1. WCo₃(0001) [P6̄m2], top layer Co, then W: r²SCAN work function 4.38 eV
2. Li5AsSe4Cl2 [Amm2]: HSE06 calculated least direct gap 2.07 eV
3. BaNi₃Cu₂ [P6/mmm]: r²SCAN shear modulus 43.2 GPa, Young's modulus 114 GPa, Poisson ratio 0.32, density 7.96 g/cm³, hydrostatic bulk modulus 103 GPa, universal anisotropy index 0.19
4. YSnF₇ [P2₁/c], 300 K: r²SCAN median free path (heat carriers) 23 nm, median speed (heat carriers) 2.9 km/s, median lifetime (heat carriers) 7.2 ps
5. RbBe2F5 [C2], at 300 K: r²SCAN median speed (heat carriers along the worst direction) 1.4 km/s
6. FeV₄O₁₂ [P1]: r2SCAN+U elastic constant (C45) 3.4 GPa, elastic constant (C46) -2.1 GPa, elastic constant (C56) 0.7 GPa
7. Cu₂ZnO₄ [I4₁/a], 300 K: r²SCAN lattice thermal conductivity within one 100 nm grain (a) 5.1 W/(m K), lattice thermal conductivity within one 100 nm grain (b) 5.1 W/(m K), lattice thermal conductivity within one 100 nm grain (c) 6.6 W/(m K)
8. TiAl3 [I4/mmm]: r²SCAN plasma energy 3.4 eV, root mean square Fermi speed 0.48 ×10⁶ m/s, states of both spins at Fermi level 0.30 per eV per atom, electron phonon coupling lambda 0.14, transport electron phonon coupling 0.15, phonon energy below which half of the transport coupling lies 32 meV